Computed values

Calculations on tetragonal Fe1 Mo1 O4 (I4<sub>1</sub>md, no. 109) with HSE06 hybrid DFT yield an atomic volume of 11 Å3/atom.
With r2SCAN meta-GGA, we obtain for the 193Ir Mössbauer spectrum of Ti2IrGa3 (P63/mmc) a δ(Ir) relative to metallic Ir of 0.57 mm/s.